{"compound": "MgIrH2", "space_group": "P4/mmm", "method": "DFT (PBEsol)", "unit cell volume (Z = 1) [Å³]": 37.12, "volume per atom [Å³]": 9.280}
{"compound": "FeCoNiCuO4", "space_group": "Pm", "method": "r²SCAN+U", "unit cell volume (Z = 2) [Å³]": 175.5}
{"compound": "ordered Si0.375Ge0.625", "space_group": "P-43m", "method": "PET-OMat-S (machine-learned potential)", "conventional cell volume [Å³]": 179.1, "number of atoms in the cell": 8}
{"compound": "AlSi3As", "space_group": "Cc", "method": "hybrid DFT (HSE06)", "unit cell volume (20 atoms) [Å³]": 432.4, "volume per atom [Å³]": 21.62}
{"compound": "MoIn2O6", "space_group": "P2/c", "method": "DFT (r2SCAN)", "cell volume (36 atoms) [Å³]": 442.8}
{"compound": "NbAg7", "space_group": "Im-3m", "method": "DFT (r2SCAN)", "cell volume (Z = 2) [Å³]": 282.0, "volume per atom [Å³]": 17.62}
{"compound": "Ni2Zr2Sb", "space_group": "P4/mbm", "method": "DFT (r2SCAN)", "cell volume V [Å³]": 171.7, "number of formula units Z": 2}
{"compound": "SmNaSe2", "space_group": "R-3m", "method": "r²SCAN+rVV10", "unit cell volume (hexagonal axes, Z = 3) [Å³]": 313.6, "volume per atom [Å³]": 26.13}
{"compound": "La2BaO4", "space_group": "Fd-3m", "method": "DFT (r2SCAN)", "cell volume V (Z = 8) [Å³]": 1155}
{"compound": "chalcopyrite CdGeAs2", "space_group": "I-42d", "method": "DFT (r2SCAN)", "unit cell volume (Z = 4) [Å³]": 405.0, "volume per atom [Å³]": 25.31}
{"compound": "Au3AgSb", "space_group": "C2/c", "method": "DFT (r2SCAN)", "unit-cell volume [Å³]": 380.2, "number of atoms in the cell": 20}
{"compound": "Ge7Si5C2", "space_group": "R3m", "method": "hybrid DFT (HSE06)", "cell volume (hexagonal axes) [Å³]": 781.8, "number of formula units Z": 3, "volume per atom [Å³]": 18.62}
{"compound": "RhBaO6Br", "space_group": "P312", "method": "LAK", "unit cell volume [Å³]": 133.7, "number of formula units Z": 1}
{"compound": "TlBeAsO4", "space_group": "Pna21", "method": "DFT (r2SCAN)", "unit cell volume (Z = 4) [Å³]": 400.4}
{"compound": "Al2InTlPo4", "space_group": "I422", "method": "hybrid DFT (HSE06)", "volume of the unit cell (Z = 2) [Å³]": 531.7}
{"compound": "Al2Sr3O6", "space_group": "R-3", "method": "r²SCAN+rVV10", "volume of the conventional unit cell (hexagonal axes) [Å³]": 1507, "number of formula units Z": 9, "volume per atom [Å³]": 15.22}
{"compound": "CrAsO3", "space_group": "Pnma", "method": "r²SCAN+U", "cell volume (Z = 4) [Å³]": 211.2, "volume per atom [Å³]": 10.56}
{"compound": "ordered In0.5Al0.5Ag3", "space_group": "P4/mmm", "method": "DFT (PBEsol)", "conventional cell volume (8 atoms) [Å³]": 135.8, "volume per atom [Å³]": 16.97}
{"compound": "galena (PbS)", "method": "DFT-LDA", "unit cell volume (8 atoms) [Å³]": 195.8}
{"compound": "fcc In", "method": "TPSS", "volume of the conventional unit cell [Å³]": 104.4, "number of atoms in the cell": 4, "volume per atom [Å³]": 26.11}
{"compound": "PbSiGe6", "space_group": "Amm2", "method": "DFT (PBEsol)", "unit cell volume [Å³]": 396.3, "number of formula units Z": 2}
{"compound": "RuFeCs4O6", "space_group": "P-1", "method": "r²SCAN+U", "unit cell volume (Z = 2) [Å³]": 505.7, "volume per atom [Å³]": 21.07}
{"compound": "Hg2Cd3Se5", "space_group": "I-4m2", "method": "HSE12", "unit-cell volume [Å³]": 580.0, "number of formula units Z": 2, "volume per atom [Å³]": 29.00}
{"compound": "W3NbO8", "space_group": "P2/m", "method": "DFT (PBEsol)", "conventional cell volume (Z = 1) [Å³]": 134.1}
{"compound": "BeCuSe2", "space_group": "I-42d", "method": "PET-OMat-S (machine-learned potential)", "unit-cell volume (16 atoms) [Å³]": 303.3}
{"compound": "ordered Mg0.75Zn0.25O", "space_group": "R-3m", "method": "rigid-ion Morse (force field)", "volume of the unit cell (hexagonal axes) [Å³]": 225.8, "number of atoms in the cell": 24}
{"compound": "B2 RuZr", "space_group": "Pm-3m", "method": "RPBE", "cell volume (Z = 1) [Å³]": 35.65}
{"compound": "AlAuSr", "space_group": "Imm2", "method": "DFT (r2SCAN)", "unit cell volume [Å³]": 293.6, "number of formula units Z": 4, "volume per atom [Å³]": 24.47}
{"compound": "Mg2TaN3", "space_group": "C2/m", "method": "DFT (r2SCAN)", "volume of the unit cell (24 atoms) [Å³]": 249.4}
{"compound": "SrO2H2", "space_group": "Pnma", "method": "hybrid DFT (HSE06)", "cell volume (20 atoms) [Å³]": 237.2, "volume per atom [Å³]": 11.86}
{"compound": "V6Ra10O25", "space_group": "P-6", "method": "DFT (r2SCAN)", "unit cell volume (Z = 1) [Å³]": 802.4}
{"compound": "Hg3BeSTe3", "space_group": "R3m", "method": "SevenNet-0 (machine-learned potential)", "volume of the unit cell (hexagonal axes, 24 atoms) [Å³]": 727.1, "volume per atom [Å³]": 30.30}